DFT results

According to r²SCAN with HSE06 band edges, a missing B atom in B$_{4}$HoMo [Pbam, orthorhombic] (site multiplicity 4, Wyckoff letter h, frac. coords 0.21 0.81 0.5) (remark: further charges may be stable; 4f levels left out) has a (+/0) CTL above the VBM of 0.27 eV and a (+/0) CTL below the CBM of 0.23 eV.
According to HSE06 hybrid DFT, F incorporated on the Se sublattice in AuCuSe$_{4}$ [P2$_{1}$/m, monoclinic] (Wyckoff 2e, x = 0.65, y = 0.25, z = 0.07) has a (+/0) CTL above the VBM of 0.47 eV and a (+/0) CTL below the CBM of 0.02 eV.
According to HSE06 hybrid DFT, N incorporated on the O sublattice in AgInO$_{8}$W$_{2}$ [P2/c, monoclinic] (4g site at (0.38, 0.12, 0.9)) has a (+/−) CTL above the VBM of 0.72 eV and a (+/−) CTL below the CBM of 2.80 eV.
At the DD-RSH-CAM level, Co incorporated on the Nd sublattice in KNdS$_{2}$ [R$\bar{3}$m, rhombohedral] (remark: further charges may be stable; 4f levels left out) shows a (4+/2+) CTL above the VBM of 0.89 eV, a (4+/2+) CTL below the CBM of 2.98 eV, a (2+/−) CTL above the VBM of 1.01 eV and a (2+/−) CTL below the CBM of 2.86 eV.
According to DD-RSH-CAM, the Nb self-interstitial in tetragonal DyNbO$_{4}$ (remark: 4f levels left out) has a (+/0) CTL above the VBM of 5.04 eV, a (+/0) CTL below the CBM of 1.58 eV, a (0/−) CTL above the VBM of 5.29 eV and a (0/−) CTL below the CBM of 1.33 eV.
At the r²SCAN with HSE06 band edges level, Bi on Si's site in β-Si3N4 [P63/m] shows a (2−/3−) CTL above the VBM of 5.24 eV and a (2−/3−) CTL below the CBM of 0.53 eV.
According to r²SCAN+rVV10 with HSE06 band edges, interstitial Mg in Mg3TeSe2 [Cc] (remark: further charges may be stable) has a (2+/+) CTL above the VBM of 2.70 eV, a (2+/+) CTL below the CBM of 0.54 eV, a (+/0) CTL above the VBM of 3.10 eV and a (+/0) CTL below the CBM of 0.14 eV.
At the DD-RSH-CAM level, interstitial H in Al4CO4 [Cmc21] shows a (+/−) CTL above the VBM of 4.66 eV and a (+/−) CTL below the CBM of 2.06 eV.
According to HSE06 hybrid DFT, Te on Sb's site in Sb2S3 [C2/m] (site 4i at 0.13 0 0.49) has a (+/−) CTL above the VBM of 1.09 eV and a (+/−) CTL below the CBM of 0.52 eV.
At the r²SCAN+rVV10 with HSE06 band edges level, Si incorporated on the Ga sublattice in As$_{3}$Ga$_{2}$In [Cc, monoclinic] (4a position with (x, y, z) = (0.0, 0.42, -0.0)) shows a (+/0) CTL above the VBM of 1.00 eV and a (+/0) CTL below the CBM of 0.00 eV.
At the HSE06 hybrid DFT level, Ti incorporated on the Ta sublattice in tetragonal Ba$_{2}$O$_{6}$TaY (remark: further charges may be stable) shows a (+/−) CTL above the VBM of 1.06 eV, a (+/−) CTL below the CBM of 4.00 eV, a (−/2−) CTL above the VBM of 4.83 eV and a (−/2−) CTL below the CBM of 0.23 eV.
At the HSE06 hybrid DFT level, Ce incorporated on the La site in a-O$_{63.64}$La$_{18.18}$Si$_{18.18}$ (averaged over sites) (remark: this method failed its lab check; a learned potential made the glass) shows a (+/0) CTL above the VBM of 2.11 eV and a (+/0) CTL below the CBM of 3.73 eV.